Calculated properties

1. PrVO3 [Pnma]: r²SCAN cell volume 239.0 Å³, number of formula units Z 4, volume per atom 11.95 Å³
2. ordered HgSn2Se2.5Te0.5 [P3m1]: MACE-MPA-0 (machine-learned potential) cell volume (12 atoms) 326.1 Å³
3. hafnium thallium boride HfTlB [R-3m]: r²SCAN cell volume (hexagonal axes) 298.8 Å³, number of formula units Z 6
4. bcc argon: PET-MAD-S 1.6+D3(BJ) (machine-learned potential) cell volume 79.31 Å³, number of atoms in the cell 2, volume per atom 39.65 Å³
5. Ni3Au3Sn2 [R-3m]: r²SCAN cell volume (hexagonal axes) 389.5 Å³, number of formula units Z 3, volume per atom 16.23 Å³
6. lithium zinc aluminum oxide LiZn2AlO4 [I-42m]: LC-ωPBE cell volume 174.0 Å³, number of atoms in the cell 16
7. rubidium lithium bismuth antimonide Rb4Li2BiSb [Amm2]: GGA-PBEsol cell volume (16 atoms) 625.8 Å³
8. BiNbO4 (bismuth niobate) [P-4m2]: GGA-PBE cell volume 76.99 Å³, number of atoms in the cell 6, volume per atom 12.83 Å³
9. magnesium yttrium copper arsenide MgYCuAs2 [Cm]: HSE06 cell volume 207.0 Å³, number of formula units Z 2, volume per atom 20.70 Å³
10. Sc2B2Cl [P63/mmc]: r²SCAN cell volume 130.9 Å³, number of formula units Z 2
11. AlGa4P3As2 [R3m]: AM05 cell volume (hexagonal axes) 649.7 Å³, number of formula units Z 3
12. iron beryllium silicide Fe3BeSi3 [I4mm]: r²SCAN cell volume 137.9 Å³, number of atoms in the cell 14, volume per atom 9.850 Å³
13. TiNbC [R3m]: GGA-PBEsol cell volume (hexagonal axes, 36 atoms) 479.6 Å³
14. CaF2-type nickel disilicide: GGA-PBE cell volume 161.3 Å³, number of formula units Z 4, volume per atom 13.44 Å³
15. Ca6N2PAs [P4/mmm]: PET-OMat-S (machine-learned potential) cell volume 213.7 Å³, number of formula units Z 1, volume per atom 21.37 Å³
16. Tl2Ca(CO3)2 [R-3m]: r2SCAN+rVV10 cell volume (hexagonal axes) 478.2 Å³, number of formula units Z 3, volume per atom 14.49 Å³
17. CaMg2N2O8 [P-3]: GGA-PBEsol cell volume 153.1 Å³, number of atoms in the cell 13
18. tr3-calcium disilicide: r²SCAN cell volume (hexagonal axes) 201.7 Å³, number of atoms in the cell 9
19. intermetallic MgHf2Au3 [P4/mmm]: mBEEF cell volume 108.6 Å³, number of atoms in the cell 6
20. orthorhombic arsenic pentoxide: r2SCAN+D3 cell volume 338.8 Å³, number of atoms in the cell 28
21. BeZnSnPbP4 [I-4]: GGA-PBEsol cell volume (Z = 2) 341.9 Å³
22. intermetallic Ca3HfZr2Bi6 [C2/m]: PET-OMAD-S (machine-learned potential) cell volume (Z = 2) 692.8 Å³
23. yttrium bismuth cobalt selenide YBiCo2Se5 [C2]: r2SCAN+rVV10 cell volume 863.6 Å³, number of formula units Z 4
24. chalcopyrite ZnGeAs2 [I-42d]: GGA-PBEsol cell volume 358.8 Å³, number of atoms in the cell 16
25. lead germanide PbGe [F-43m]: AM05 cell volume 260.1 Å³, number of formula units Z 4
26. calcium platinum tungsten oxide CaPtWO6 [P312]: r2SCAN0+SOC cell volume (9 atoms) 115.0 Å³
27. calcium nickel cobalt carbide CaNiCoC2 [I-4m2]: GGA-PBEsol cell volume 112.7 Å³, number of atoms in the cell 10, volume per atom 11.27 Å³
28. Zn2Mn3O8 [P4332]: r²SCAN cell volume (Z = 4) 545.0 Å³
29. copper gallium telluride CuGa2Te4 [Fmm2]: GGA-PBEsol cell volume (28 atoms) 786.6 Å³, volume per atom 28.09 Å³
30. Al(SO4)F [P-1]: r2SCAN+rVV10 cell volume (14 atoms) 149.0 Å³
31. cubic sodium tantalate: r²SCAN cell volume 61.37 Å³, number of formula units Z 1
32. lanthanum rhodium iodide LaRhI [P-3m1]: r²SCAN cell volume (Z = 2) 196.0 Å³